Sr2Au2In3 (space group C2/m)
functional: r²SCAN
R(450 nm): 60 %
R(550 nm): 64 %
R(633 nm): 64 %
R(650 nm): 65 %

CaIrCuGe$_2$ (space group I$\bar{4}$m2)
functional: r²SCAN
formation energy per atom: -0.50 eV atom⁻¹

CuNiO$_2$ (space group C2/m)
functional: HSE
theoretical band gap E$_g$: 3.10 eV
observed: CuNiO2 (phase not stated): band gap = 2.4 eV (sol-gel film on p-Si)

Ca$_5$Rh$_2$Sn (space group I4/mcm)
functional: r²SCAN
4d-projected electron count per Rh site in the occupied bands: 9.0
occupied Rh 4d band centre relative to E$_F$: -1.56 eV
5s-projected electron count per Sn site in the occupied bands: 1.7
occupied Sn 5s band centre relative to E$_F$: -6.92 eV
5p-projected electron count per Sn site in the occupied bands: 4.3
occupied Sn 5p band centre relative to E$_F$: -1.34 eV